Simulation summary

Formula, Space group, Theory, Result
C10H6B2N4F4, "C2/m, monoclinic", r2SCAN+rVV10, main component Vzz of the EFG tensor at B 0.172 ×10²¹ V/m²; EFG asymmetry parameter η at the B site 0.36; absolute value of the nuclear quadrupole coupling constant of boron 0.169 MHz; highest-frequency B NQR line 0.086 MHz; main component Vzz of the EFG tensor at N 7.44 ×10²¹ V/m²; EFG asymmetry parameter η at the N site 0.29
YMg3Cu2, P63/mmc, r²SCAN, main component Vzz of the EFG tensor at Y -1.77 ×10²¹ V/m²; EFG asymmetry parameter η at the Y site 0.00; main component Vzz of the EFG tensor at Cu -1.11 ×10²¹ V/m²; EFG asymmetry parameter η at the Cu site 0.00; absolute value of the nuclear quadrupole coupling constant of copper 5.91 MHz; highest-frequency Cu NQR line 2.96 MHz
BaCu3InS4, "Ama2, orthorhombic", r²SCAN, main component Vzz of the EFG tensor at Ba 6.44 ×10²¹ V/m²; EFG asymmetry parameter η at the Ba site 0.29; absolute value of the nuclear quadrupole coupling constant of barium 36.7 MHz; highest-frequency Ba NQR line 18.6 MHz; main component Vzz of the EFG tensor at In -6.68 ×10²¹ V/m²; EFG asymmetry parameter η at the In site 0.36
Na6O(PO4)I, F-43m, r²SCAN, main component Vzz of the EFG tensor at Na 2.33 ×10²¹ V/m²; EFG asymmetry parameter η at the Na site 0.22; absolute value of the nuclear quadrupole coupling constant of sodium 5.87 MHz; highest-frequency Na NQR line 2.96 MHz; main component Vzz of the EFG tensor at P 0.00 ×10²¹ V/m²; main component Vzz of the EFG tensor at I 0.00 ×10²¹ V/m²